We ran GGA-PBEsol on Cd2Zn3STe4 (R3m) and found that its unit cell volume (hexagonal axes) is 854.6 Å³ and its number of formula units Z is 3. When Ca2AuP (Fm-3m) is calculated with r²SCAN, the unit cell volume is 362.9 Å³ and the number of formula units Z is 4. When Na2Be2AsP (P-6m2) is calculated with HSEsol, the unit cell volume (6 atoms) is 105.5 Å³ and the volume per atom is 17.59 Å³. When Zn6S5Se (P3m1) is calculated with Stillinger-Weber (force field), the unit cell volume is 243.9 Å³ and the number of formula units Z is 1. We ran PET-OMat-S+D3(BJ) (machine-learned potential) on Sb2Se3 (C2/m) and found that its unit cell volume is 534.7 Å³, its number of atoms in the cell is 20 and its volume per atom is 26.74 Å³. When Ta2O5 (Cmmm) is calculated with MACE-MPA-0+D3(BJ) (machine-learned potential), the unit cell volume is 196.7 Å³ and the number of formula units Z is 2. We ran GGA-PBEsol on Li2Ga2AlGe (P1) and found that its unit cell volume (12 atoms) is 210.8 Å³. When TiPt8 (I4/mmm) is calculated with r²SCAN, the unit cell volume (Z = 2) is 272.7 Å³ and the volume per atom is 15.15 Å³. When NiCr (Pmma) is calculated with SevenNet-l3i5 (machine-learned potential), the unit cell volume (4 atoms) is 43.83 Å³ and the volume per atom is 10.96 Å³. When Sr3Tc2O7 (I4/mmm) is calculated with r²SCAN, the unit cell volume is 319.9 Å³, the number of formula units Z is 2 and the volume per atom is 13.33 Å³. When LiSr2Mg2AlN4 (P21/c) is calculated with r²SCAN, the unit cell volume is 1088 Å³ and the number of formula units Z is 8. When Cs2I5Cl (R-3m) is calculated with DFT-LDA, the unit cell volume (hexagonal axes) is 975.9 Å³ and the number of formula units Z is 3.